Computed values

| formula | symmetry | system | method | remark | enthalpy of formation [eV per atom] | experimental value |
|---|---|---|---|---|---|---|
| PaKRb<sub>2</sub>Se<sub>4</sub> | P2/m | - | r2SCAN+rVV10 | - | -1.57 | - |
| CoAl<sub>1−x</sub>Ga<sub>x</sub> (x = 0.267) | Pm-3m | randomly substituted solid solution | DFT-r2SCAN | - | -0.45 | - |
| AlIr<sub>4</sub>Nb<sub>2</sub>Ti | R-3m | - | DFT-r2SCAN | - | -0.64 | - |
| beta-sodium tetrahydridoborate | P4<sub>2</sub>/nmc | - | DFT-r2SCAN | - | -0.38 | NaBH4 (Fm-3m): formation enthalpy -188.6 kJ/mol (298 K) |
| TiHfSe<sub>3</sub> | Pnma | ISPIN = 1 | r2SCAN+rVV10 | - | -1.42 | - |
| BiMgO(AsO4) | P-1 | - | DFT-r2SCAN | - | -1.87 | - |
| U2Mo2C3 | C2/m | - | DFT-r2SCAN | - | -0.29 | - |
| NpRb<sub>2</sub>I<sub>4</sub>Cl<sub>2</sub> | C2/m | - | r2SCAN+rVV10 | - | -1.73 | - |
| NbTiCN | Pmm2 | - | DFT-PBEsol | - | -0.78 | - |
| LaAg4In | Cmmm | - | DFT-r2SCAN | - | -0.27 | - |
| Ni<sub>8</sub>O<sub>7</sub> | P-3m1 | - | DFT-r2SCAN | - | -1.03 | - |
| Mg<sub>3</sub>K<sub>2</sub>O<sub>4</sub> | C2/c | - | DFT-r2SCAN | - | -2.34 | - |
| PtIr<sub>2</sub>Ru<sub>2</sub>B<sub>5</sub> | Imm2 | - | DFT-r2SCAN | - | -0.29 | - |
| TlTm(SO4)2 | C2/m | - | DFT-r2SCAN | - | -2.08 | - |
| Bi<sub>2</sub>Sn<sub>3</sub>Se<sub>6</sub> | P-31m | - | DFT-HSE06 | doubtful: it includes the strain energy of another functional's geometry | -0.33 | - |
| AlGaAu<sub>2</sub>O<sub>4</sub> | Pnnm | - | DFT-PBEsol | - | -1.57 | - |